Simulation summary

CoGa₃ in P4₂/mnm was studied in optB88-vdW, where its unit cell volume equals 255.2 Å³ and its number of atoms in the cell equals 16. Within PET-OMat-S (machine-learned potential), diamond-cubic Ge in Fd-3m is found to have a unit cell volume of 191.9 Å³ and a number of atoms in the cell of 8. Within LDA, fluorite-type SiO₂ is found to have a cell volume V (12 atoms) of 91.92 Å³. Within revTPSS, 1T-TiSe2 in P-3m1 is found to have a cell volume (3 atoms) of 65.76 Å³. Within AM05, BaAuPb₃ in I4mm is found to have a volume of the unit cell (Z = 2) of 316.4 Å³. Within r2SCAN, La₃Pt₂Si₂N₃ in I4/mmm is found to have a unit cell volume of 344.0 Å³ and a number of formula units Z of 2. Au₂Al in P6̄2m was studied in rev-vdW-DF2, where its conventional cell volume equals 150.2 Å³ and its number of atoms in the cell equals 9. Within SevenNet-l3i5 (machine-learned potential), SrCaScRuO₆ in R3 is found to have a volume of the conventional unit cell (hexagonal axes) of 382.9 Å³ and a number of atoms in the cell of 30. ordered Sn₀.₁₂₅Ge₀.₂₅Si₀.₆₂₅ in P4̄2m was studied in r2SCAN, where its volume of the conventional unit cell (8 atoms) equals 178.9 Å³. L21 HoAu₂In was studied in r2SCAN, where its unit cell volume (Z = 4) equals 330.4 Å³. N₂O in Pnma was studied in HSE06+D3, where its volume of the unit cell equals 192.7 Å³, its number of atoms in the cell equals 12 and its volume per atom equals 16.06 Å³. c-BN was studied in SCAN+rVV10, where its cell volume equals 46.83 Å³ and its number of atoms in the cell equals 8. Within PBE, Ni8Pb2Sb in P4/mmm is found to have a unit cell volume (11 atoms) of 157.7 Å³. Within r²SCAN+rVV10, MgSn₃Br₈ in R3̄m is found to have a unit cell volume (hexagonal axes) of 1143 Å³, a number of formula units Z of 3 and a volume per atom of 31.74 Å³. Within HSE06, Ga₃Al₃P₄N₂ in P3m1 is found to have a unit cell volume (12 atoms) of 203.0 Å³. Ca₄NPTe in Cmcm was studied in r2SCAN, where its conventional cell volume equals 676.1 Å³ and its number of formula units Z equals 4. PbTiO₃ in Imma was studied in SCAN+rVV10, where its volume of the unit cell equals 261.4 Å³ and its number of formula units Z equals 4. Within optB88-vdW, K₂ScO₆Cl in Fm3̄m is found to have a conventional cell volume (Z = 4) of 456.5 Å³ and a volume per atom of 11.41 Å³. NiCoTe₂ in P3̄m1 was studied in r2SCAN, where its volume of the conventional unit cell (Z = 1) equals 74.44 Å³. Within PBEsol, Ba₂Pt₂SnSbGe₄ in Amm2 is found to have a unit cell volume of 459.4 Å³ and a number of atoms in the cell of 20. K₅NaSe₃ in P6̄2m was studied in PBE, where its volume of the unit cell equals 339.3 Å³ and its number of formula units Z equals 1. Within vdW-DF3-opt1, AuI in P3̄m1 is found to have a conventional cell volume of 120.1 Å³ and a number of formula units Z of 2. Within LDA, Ti₅Ni₃ in Im3̄m is found to have a unit cell volume (Z = 2) of 211.2 Å³. CrMn₃Te₈ in R3̄m was studied in rVV10, where its cell volume (hexagonal axes) equals 983.8 Å³ and its number of formula units Z equals 3. Bi₂O₃ in P3₂21 was studied in r2SCAN, where its volume of the conventional unit cell equals 336.6 Å³, its number of atoms in the cell equals 15 and its volume per atom equals 22.44 Å³. HgTe in P6₃/mmc was studied in HSE06 (remark: doubtful: it relaxed to a cell whose proportions differ from the given one's by over 8%), where its cell volume V equals 146.3 Å³ and its number of formula units Z equals 2. Within PET-OMat-S (machine-learned potential), CrMn₂Pt in P4/mmm is found to have a volume of the conventional unit cell of 54.36 Å³ and a number of formula units Z of 1. Within r²SCAN+SOC, Pt5GaP in P4/mmm is found to have a unit cell volume (Z = 1) of 105.3 Å³. ScTaNi₄Ga₂ in Amm2 was studied in r2SCAN, where its cell volume V (Z = 2) equals 220.3 Å³. Within r2SCAN, Ba₂CaAl₃Ge₃ in P3̄1m is found to have a volume of the conventional unit cell of 480.8 Å³, a number of formula units Z of 2 and a volume per atom of 26.71 Å³. Within MACE-MPA-0 (machine-learned potential), CaAgMgSi₂ in I4̄m2 is found to have a unit cell volume (Z = 2) of 200.4 Å³. LaSbO₄ in P2₁/c was studied in r2SCAN, where its cell volume V equals 355.9 Å³ and its number of atoms in the cell equals 24.